P6_3mc ZnS(0001)A [4H polytype] grown on P4_12_12 TeO2(110) by r2SCAN+rVV10 with HSE06 band edges → valence band discontinuity ΔEv (positive if higher in the film) -0.40 eV, conduction band discontinuity ΔEc (positive if higher in the film) -1.08 eV
CdZnTe2 (space group No. 160), free carriers (electrons) by r2SCAN+SOC → maximum S²σ/τ at 300 K 1.3 ×10¹⁰ W/(m K² s), maximum S²σ/τ at 600 K 3.4 ×10¹⁰ W/(m K² s), maximum S²σ/τ at 900 K 8.3 ×10¹⁰ W/(m K² s)
ScPd2ZnGa2 (space group No. 164) by r²SCAN → main component Vzz of the EFG tensor at Ga 8.19 ×10²¹ V/m², quadrupole asymmetry parameter for gallium 0.00, magnitude of the Ga quadrupole coupling constant 33.8 MHz, highest Ga NQR frequency 16.9 MHz
Rb2Hg2PdBr8 (space group No. 12) by r2SCAN+rVV10 and r2SCAN → position of the strongest Raman peak 176 1/cm, Raman peak area percent (strongest line) 36, absolute Raman efficiency of the dominant peak 1400 ×10⁻⁹ per cm per sr, total Raman scattering efficiency 3900 ×10⁻⁹ per cm per sr, mean ε∞ 3.95
MgScY (space group No. 107) by r2SCAN+rVV10 (remark: doubtful: the average over energy may be far from the value at the Fermi level itself, and can even change the other way) → mean density of states in a window of roughly ±0.2 eV centred on EF 1.356 states/eV per atom, mean Fermi speed 1.979 10⁵ m/s
Ca3SbBO3 (space group P63/mmc), Si on B's site, in the growth that favours it most by r2SCAN with HSE06 band edges → formation energy with the Fermi level at midgap 1.63 eV
lithium trisilicate (space group No. 57) by HSE06 → calculated bandgap 7.19 eV
CdAl4As4Se (space group No. 160), aluminum vacancy, Wyckoff site 3a, x = 0, y = 0, z = 0.59 by HSE06 → (3−/2−) charge transition level above the VBM 1.45 eV, (3−/2−) charge transition level below the CBM 0.79 eV
AgAlSnS4 (space group No. 74), free carriers (electrons) by r2SCAN+SOC (remark: The undoped crystal's own electrons and holes change the coefficient by 10 μV/K or more up to 10¹⁸ per cm³ at 900 K, and the second set's often at heavier doping and lower temperature too. Those values hang on the gap, and on giving electrons and holes the same relaxation time. r2SCAN usually makes a gap too narrow. HSE06 gives these bands a gap of 1.41 eV) → thermoelectric power (TEP) at 300 K with doping of 1e+18 per cubic centimetre -310 uV/K, thermoelectric power (TEP) at 300 K with doping of 1e+19 per cubic centimetre -135 uV/K, thermoelectric power (TEP) at 300 K with doping of 1e+20 per cubic centimetre -38 uV/K
PbFCl-type NdSeF by r²SCAN → G-modulus 48 GPa, modulus of elasticity in tension 123 GPa
Li2Rh3B2 (space group No. 55) by r²SCAN → absorption cross section per unit volume of a small sphere in water from 400 to 700 nm 18 μm²/μm³, absorption cross section per unit volume of a small sphere in water from 700 to 1350 nm 6.7 μm²/μm³
Ti2MnPd9 (space group No. 123), neutral manganese vacancy, 48 atoms/cell by PBEsol → mean density of states in a window of roughly ±0.4 eV centred on EF 0.653 states/eV per atom, DOS spin polarization near EF 9.66 %, net spin magnetization integrated over the cell 12.26 Bohr magnetons, largest local spin magnetic moment μ_spin 3.946 Bohr magnetons